DFT results

crystalline Mo3Hf on top of amorphous Al2O3 by r²SCAN (remark: a learned potential made the glass; this method failed its lab check) → effective work function 4.064 eV